SevenNet-l3i5 (machine-learned potential) predicts that cubic Laves phase Be2Cu has a unit-cell volume of 218.2 Å³ and a number of atoms in the cell of 24. MS2 predicts that Fe3Ge in Pm-3m has a conventional cell volume (Z = 1) of 47.15 Å³.